Calculated properties

compound & space group & functional & result \\
\hline
GaPt3BaSi & No. 63 & r²SCAN & mean Bader basin volume (Ba) 25.9 Å³; mean Bader basin volume (Pt) 27.3 Å³; mean Bader basin volume (Ga) 15.2 Å³; mean Bader basin volume (Si) 9.8 Å³ \\
YCuC & C2/m & r²SCAN & mean Bader basin volume (Y) 14.5 Å³; mean Bader basin volume (Cu) 17.7 Å³; mean Bader basin volume (C) 13.7 Å³ \\
La2PdPt3P4 & P-4m2 & r²SCAN & mean Bader basin volume (La) 20.0 Å³; mean Bader basin volume (Pd) 17.2 Å³; mean Bader basin volume (Pt) 19.8 Å³; mean Bader basin volume (P) 15.9 Å³ \\
Ti3SiC2 & No. 194 & r²SCAN & mean Bader basin volume (Ti) 8.6 Å³; mean Bader basin volume (Si) 20.9 Å³; mean Bader basin volume (C) 12.6 Å³ \\
Sn3BaAs3 & No. 148 & r2SCAN+rVV10 & mean Bader basin volume (Ba) 28.6 Å³; mean Bader basin volume (Sn) 28.3 Å³; mean Bader basin volume (As) 33.6 Å³ \\
GaAtBr & No. 1 & r2SCAN+rVV10 & mean Bader basin volume (Ga) 18.6 Å³; mean Bader basin volume (At) 53.9 Å³; mean Bader basin volume (Br) 42.2 Å³ \\
Ni2Co & No. 139 & r²SCAN & mean Bader basin volume (Co) 10.3 Å³; mean Bader basin volume (Ni) 10.7 Å³ \\
C20H16N4O16Pr2 & No. 2 & r2SCAN+rVV10 & mean Bader basin volume (N) 14.0 Å³; mean Bader basin volume (H) 3.4 Å³; mean Bader basin volume (Pr) 16.3 Å³; mean Bader basin volume (C) 8.2 Å³; mean Bader basin volume (O) 16.0 Å³ \\
Fe2GeI8 & No. 12 & r2SCAN+U+rVV10 & mean Bader basin volume (Fe) 14.1 Å³; mean Bader basin volume (Ge) 19.2 Å³; mean Bader basin volume (I) 47.5 Å³ \\
BiRb4H & No. 63 & r2SCAN+rVV10 & mean Bader basin volume (Rb) 33.8 Å³; mean Bader basin volume (Bi) 83.5 Å³; mean Bader basin volume (H) 17.8 Å³ \\
Pd3Se4 & No. 227 & r²SCAN & mean Bader basin volume (Pd) 18.0 Å³; mean Bader basin volume (Se) 23.2 Å³ \\
Zn2FeV & No. 139 & r²SCAN & mean Bader basin volume (V) 11.4 Å³; mean Bader basin volume (Fe) 13.4 Å³; mean Bader basin volume (Zn) 14.0 Å³ \\
AlZr5Sc2 & No. 38 & r²SCAN & mean Bader basin volume (Sc) 13.6 Å³; mean Bader basin volume (Zr) 25.3 Å³; mean Bader basin volume (Al) 26.9 Å³ \\
Y20Si12C & No. 10 & r²SCAN & mean Bader basin volume (Y) 17.7 Å³; mean Bader basin volume (Si) 34.3 Å³; mean Bader basin volume (C) 22.0 Å³ \\
δ-CsPbI3 & Pnma & r2SCAN+rVV10 & mean Bader basin volume (Cs) 39.6 Å³; mean Bader basin volume (Pb) 27.2 Å³; mean Bader basin volume (I) 51.8 Å³ \\
Ga4Cu & No. 65 & r²SCAN & mean Bader basin volume (Cu) 13.7 Å³; mean Bader basin volume (Ga) 17.9 Å³ \\
AgIn3As2Te2 & P-4m2 & r2SCAN+rVV10 & mean Bader basin volume (Ag) 25.0 Å³; mean Bader basin volume (In) 24.0 Å³; mean Bader basin volume (As) 33.4 Å³; mean Bader basin volume (Te) 40.7 Å³ \\
La6As2Te3Se & C2/m & r2SCAN+rVV10 & mean Bader basin volume (La) 24.0 Å³; mean Bader basin volume (As) 35.4 Å³; mean Bader basin volume (Te) 42.4 Å³; mean Bader basin volume (Se) 33.8 Å³ \\
LaIr2Zn2B & P4/mmm & r²SCAN & mean Bader basin volume (La) 21.3 Å³; mean Bader basin volume (Ir) 19.8 Å³; mean Bader basin volume (Zn) 15.0 Å³; mean Bader basin volume (B) 7.8 Å³ \\
Ca4MgAg3 & P4/mmm & r²SCAN & mean Bader basin volume (Ca) 15.9 Å³; mean Bader basin volume (Mg) 32.1 Å³; mean Bader basin volume (Ag) 38.4 Å³ \\
Rb2Sb4S7 & No. 14 & r2SCAN+rVV10 & mean Bader basin volume (Rb) 27.6 Å³; mean Bader basin volume (Sb) 24.3 Å³; mean Bader basin volume (S) 30.5 Å³ \\
LiFr3F4 & No. 12 & r²SCAN & mean Bader basin volume (Fr) 38.8 Å³; mean Bader basin volume (Li) 3.0 Å³; mean Bader basin volume (F) 17.9 Å³ \\
InZnNi2 & No. 225 & r²SCAN & mean Bader basin volume (Ni) 13.0 Å³; mean Bader basin volume (Zn) 12.2 Å³; mean Bader basin volume (In) 15.3 Å³ \\
In5NiTi & No. 123 & r²SCAN & mean Bader basin volume (Ti) 13.7 Å³; mean Bader basin volume (Ni) 15.4 Å³; mean Bader basin volume (In) 22.9 Å³ \\
ZnAg2Mg2 & No. 12 & r²SCAN & mean Bader basin volume (Mg) 6.7 Å³; mean Bader basin volume (Ag) 26.7 Å³; mean Bader basin volume (Zn) 21.2 Å³ \\
Cs5Sb2Br2 & No. 64 & r2SCAN+rVV10 & mean Bader basin volume (Cs) 41.7 Å³; mean Bader basin volume (Sb) 56.2 Å³; mean Bader basin volume (Br) 47.9 Å³ \\
CuPtLa & No. 187 & r²SCAN & mean Bader basin volume (La) 21.3 Å³; mean Bader basin volume (Pt) 26.6 Å³; mean Bader basin volume (Cu) 16.9 Å³ \\
PaCs2I5F & No. 107 & r2SCAN+rVV10 & mean Bader basin volume (Cs) 42.6 Å³; mean Bader basin volume (Pa) 21.4 Å³; mean Bader basin volume (I) 52.8 Å³; mean Bader basin volume (F) 20.5 Å³ \\
UTe2Br & No. 12 & r2SCAN+rVV10 & mean Bader basin volume (U) 21.1 Å³; mean Bader basin volume (Te) 37.6 Å³; mean Bader basin volume (Br) 34.2 Å³ \\
CuAgRbCl5 & No. 15 & r2SCAN+U+rVV10 & mean Bader basin volume (Rb) 26.9 Å³; mean Bader basin volume (Ag) 17.2 Å³; mean Bader basin volume (Cu) 13.7 Å³; mean Bader basin volume (Cl) 29.8 Å³ \\
Mo2CuCaBa2F14 & No. 15 & r2SCAN+U & mean Bader basin volume (Ba) 23.7 Å³; mean Bader basin volume (Ca) 11.4 Å³; mean Bader basin volume (Cu) 9.6 Å³; mean Bader basin volume (Mo) 12.5 Å³; mean Bader basin volume (F) 13.9 Å³ \\
AuTiZr2N & No. 123 & r²SCAN & mean Bader basin volume (Zr) 14.1 Å³; mean Bader basin volume (Ti) 11.8 Å³; mean Bader basin volume (Au) 30.2 Å³; mean Bader basin volume (N) 11.9 Å³ \\